At the MACE-MPA-0 (machine-learned potential) level, SnHf2Pb3O9 in P3m1, No. 156 shows a unit cell volume of 218.1 Å³ and a number of formula units Z of 1. According to PBE+U, MnCo2O5 in C2/c, No. 15 has a cell volume of 322.2 Å³ and a number of atoms in the cell of 32. At the r2SCAN level, SiSe in Pmna shows a volume of the conventional unit cell of 222.8 Å³ and a number of formula units Z of 4. According to PBEsol, Ba2CaNbS6 in C2/m has a volume of the unit cell of 493.9 Å³ and a number of atoms in the cell of 20. According to revPBE+D3(BJ), wurtzite AlSb has a cell volume V of 113.9 Å³, a number of atoms in the cell of 4 and a volume per atom of 28.47 Å³. According to r2SCAN, GaMn2MoN in P4/mmm, No. 123 has a unit cell volume of 63.35 Å³ and a number of atoms in the cell of 5. At the r2SCAN level, AuInAg6 in P4/mmm, No. 123 shows a volume of the unit cell of 143.0 Å³, a number of atoms in the cell of 8 and a volume per atom of 17.87 Å³. According to PET-MAD-S 1.6 (machine-learned potential), Sn8PtPd3 in Pm-3m, No. 221 has a unit cell volume of 275.3 Å³ and a number of formula units Z of 1. At the MACE-MPA-0 (machine-learned potential) level, In7N2P4As in R3m, No. 160 shows a cell volume V (hexagonal axes, 42 atoms) of 998.8 Å³. According to r2SCAN, V4GeC2As in P-6m2, No. 187 has a unit-cell volume (8 atoms) of 94.16 Å³ and a volume per atom of 11.77 Å³. According to r2SCANh, YPb2F7 in C2/c, No. 15 has a cell volume V of 564.0 Å³ and a number of atoms in the cell of 40. According to LDA, Ga2Cu2AgAu2 in C2/m, No. 12 has a unit cell volume (Z = 2) of 201.0 Å³. According to HSE06, CrNa2F4 in P21/c, No. 14 has a unit cell volume of 182.6 Å³ and a number of atoms in the cell of 14. At the RPBE level, rock-salt CuCl shows a unit cell volume of 145.2 Å³, a number of formula units Z of 4 and a volume per atom of 18.15 Å³. At the MACE-MPA-0 (machine-learned potential) level, Sn2Ir2Sm in I4/mmm, No. 139 shows a unit cell volume of 215.5 Å³ and a number of atoms in the cell of 10. At the PBEsol level, TaAgCl6 in R-3, No. 148 shows a conventional cell volume (hexagonal axes) of 579.4 Å³ and a number of formula units Z of 3.